Zr2BaO5 (#12) by r2SCAN => shear modulus 53.9 GPa, Young's modulus 141 GPa, Poisson ratio 0.31, density 5.44 g/cm³, hydrostatic bulk modulus 121 GPa, universal anisotropy index 0.71
AlIn5P6 (#146) by PBEsol => lowest optical phonon at the zone centre (negative if imaginary) 53.34 cm⁻¹
AlGaSrTe4 (#125) by HSE06 => elastic Debye temperature 182.0 K
ZnCoBa2N (#123) by HISS+SOC => lowest optical phonon at the zone centre (negative if imaginary) 41.54 cm⁻¹
NaPVO4 (#82), on the lattice of NaBVO4 by r2SCAN (remark: doubtful: the run may have ended in a false, metastable or unconverged electronic or spin state) => lowest optical phonon at the zone centre (negative if imaginary) -920.9 cm⁻¹
GaInCu2Te4 (#82), at 8 GPa by HSEsol => volume 25 Å³/atom
BiRbSiS4 (#14) by r²SCAN with spin–orbit coupling => undoped Seebeck coefficient (best conducting, 900 K) -146 μV/K, undoped Seebeck coefficient (second, 900 K) -867 μV/K, undoped Seebeck coefficient (third, 900 K) 759 μV/K
Np3HgRb3S8 (#12) by r²SCAN+rVV10 => nearest neighbours (Hg–S) 2.47 Å, nearest neighbours (Np–S) 2.69 Å, nearest neighbours (Rb–S) 3.28 Å
VO(AsO4) (P21/c) by r²SCAN+rVV10 => highest phonon frequency 1112 cm-1, highest longitudinal phonon frequency at gamma 1112 cm-1, mean phonon frequency 438 cm-1, Debye temperature of the mean phonon frequency 840 K, widest phonon gap 142 cm-1, zero point energy 81.5 meV/atom
Tl2LiRbSe2 (#26) by r²SCAN+rVV10 => electrons per atom (filled shells, Rb 4p) 6.0, band centre from the valence band top (filled shells, Rb 4p) -10.66 eV, electrons per atom (filled shells, Tl 6s) 1.7, band centre from the valence band top (filled shells, Tl 6s) -4.55 eV, electrons per atom (filled shells, Tl 6p) 1.2, electrons per atom (filled shells, Se 4p) 4.9
SnAg2SrS4 (#23) by r2SCAN => volume 24 Å³/atom
PuCs4Cl6 (#64) by r²SCAN+U => magnetisation 0.16 T
Bi2DyO4I (#123) by r2SCAN => vibrational free energy (50 K) 45 meV/atom, vibrational free energy (100 K) 41 meV/atom, vibrational free energy (200 K) 24 meV/atom, vibrational free energy (298 K) -2 meV/atom, vibrational free energy (600 K) -122 meV/atom, vibrational free energy (1000 K) -339 meV/atom
Sr2DyCu2GaO7 (Ima2) by HSE06 (remark: 4f moments left out) => sizes of the largest moments within atomic spheres (Cu) 0.68 μB
LiSbS2 (#148) by r2SCAN => highest polar longitudinal frequency 369 cm-1
Sc2RhPtAl4 (Amm2) by r2SCAN => bulk modulus 119 GPa
Sc3O5 (#15) by r2SCAN => net moment 0.0 μB/atom
MgAgYTe3 (#11) by HSE06 with spin–orbit coupling => undoped conductivity over relaxation time (600 K) 0.00078 ×10¹⁸ per Ω m s, undoped conductivity over relaxation time (900 K) 0.026 ×10¹⁸ per Ω m s
SnNiRb2F6 (#225) by r²SCAN+U => energy above hull 105 meV/atom, density 4.62 g/cm³, formation energy with spin-orbit coupling -2.604 eV/atom
MnGe2 (#12) by r2SCAN => mean Bader basin volume (Mn) 12.0 Å³, mean Bader basin volume (Ge) 18.4 Å³
Gd4Zr3O12 (P1) by HSE06 => calculated band gap 5.7 eV
LiScBaTe3 (#11) by PBEsol => energy of formation -1.4 eV/atom
cubic PdS2 by r2SCAN => interband ε2 (3 eV) 8.1, interband ε2 (5 eV) 2.6
pentahydrite (MgSO4·5H2O), hole-type charge carriers by HSE06 with spin–orbit coupling (remark: The holes are so heavy that they may hop rather than move in bands, which the calculation assumes) => highest power factor over relaxation time (300 K) 2.0 ×10¹⁰ W/(m K² s), highest power factor over relaxation time (600 K) 2.1 ×10¹⁰ W/(m K² s), highest power factor over relaxation time (900 K) 2.2 ×10¹⁰ W/(m K² s)